Computed values

formula & space group & theory & result \\
\hline
URuSb & No. 189 & r2SCAN meta-GGA & U local moment 2.19 Bohr magnetons \\
Ba$_{3}$SrRhO$_{6}$ & No. 167 & r2SCAN meta-GGA & Rh local moment 0.53 Bohr magnetons \\
Cs$_{4}$CuP$_{2}$ & No. 166 & r²SCAN+rVV10 & Cu local moment 0.19 Bohr magnetons; P local moment 0.13 Bohr magnetons \\
Sc$_{8}$NiSn$_{2}$ & No. 12 & r2SCAN meta-GGA & Sn local moment -0.03 Bohr magnetons \\